DFT results

Compound & Space group & experiment & Theory & Remark & E_f [eV atom⁻¹] \\
\hline
K3Na2LiAsP17 & P1 & - & r²SCAN & - & -0.38 \\
RbAgH2I4 & #23 & - & HSE06 & - & -0.57 \\
Pb3(B3O7)(NO3) & #62 & - & r²SCAN+D3 & - & -1.75 \\
hafnium tin oxide Hf6Sn2O & #225 & - & r²SCAN & - & -0.73 \\
Al2GeO5 & #62 & - & r²SCAN & - & -2.73 \\
AuCu & Pmma & AuCu (phase not stated): formation enthalpy = -4.46 kcal/mol (298.15 K) & r²SCAN+D3(BJ)-ATM & - & -0.04 \\
cesium lead tin telluride Cs8PbSn3Te12 & #1 & - & HSE06+D3 & - & -0.78 \\
CdI2-type GeI2 & P-3m1 & formation enthalpy = -88.002 kJ/mol (298 K) & r²SCAN-L & - & -0.31 \\
La2OS2 & Pnma & - & r²SCAN & - & -2.99 \\
SrHf4Te8 & C2/m & - & r²SCAN+rVV10 & - & -1.08 \\
chromium iron silicide CrFe11Si4 & #166 & - & r²SCAN & - & -0.17 \\
Zr-Sn compound Zr2Sn & #139 & - & HSE06 & doubtful: it includes the strain energy of another functional's geometry & -0.50 \\
Sc4Ge2C & I4/mmm & - & r²SCAN & - & -0.89 \\
Nb2Ti2CN2 & #44 & - & PBEsol & - & -1.23 \\
lithium strontium plutonium bromide Li2SrPuBr8 & #2 & - & r²SCAN+rVV10 & - & -1.80 \\
NaRhAs & P213 & - & SevenNet-0 (machine-learned potential) & - & -0.33 \\
Hf-Zr-Co compound Hf2ZrCo & #62 & - & r²SCAN & - & -0.14 \\
LiScTe2 & P-3m1 & - & PBEsol & - & -1.21 \\
La-Pd-Al compound LaPd2Al2 & #139 & - & r²SCAN & - & -0.83 \\
iridium zinc antimonide IrZn2Sb & #8 & - & r²SCAN+rVV10 & - & -0.26 \\
LuCuAsO & #129 & - & r²SCAN & - & -1.84 \\
Dy(OH)2Br & #11 & - & r²SCAN+rVV10 & - & -2.25 \\
strontium scandium antimonide Sr3Sc3Sb4 & #12 & - & r²SCAN & - & -1.03 \\
barium gold aluminum germanide Ba2AuAl4Ge3 & #115 & - & r²SCAN & - & -0.45 \\
Pt-Co compound Pt2Co & #139 & - & r²SCAN & - & -0.16 \\
HgCrSeO6 & #5 & - & r²SCAN & - & -1.05 \\
C12H10Cl2N2 & #2 & - & r²SCAN+rVV10 & - & -0.06 \\
YCuGeTe3 & #62 & - & r²SCAN+rVV10 & - & -0.63 \\
CaPdIO6 & #163 & - & r²SCAN & - & -1.10 \\
V-Ta-Mo-Mn compound VTaMoMn & #131 & - & PBEsol & - & -0.13 \\
radium ruthenium fluoride Ra2RuF8 & #12 & - & r²SCAN & - & -3.17 \\
Sc-Pt-Zn compound Sc2PtZn16 & #160 & - & r²SCAN & - & -0.28 \\